Simulation summary

## In5As3Se3 (space group Pmm2)
HSEsol results
cell volume (11 atoms): 315.7 Å³

## Cr$_{2}$FeNRu (space group P4/mmm)
MACE-MPA-0 (machine-learned potential) results
cell volume (5 atoms): 52.95 Å³

## HgK$_{2}$O$_{2}$ (space group I4/mmm)
r²SCAN results
cell volume: 212.1 Å³
number of formula units Z: 2
volume per atom: 21.21 Å³

## HfNb$_{3}$O$_{8}$ (space group C222)
WC results
cell volume (24 atoms): 293.8 Å³
volume per atom: 12.24 Å³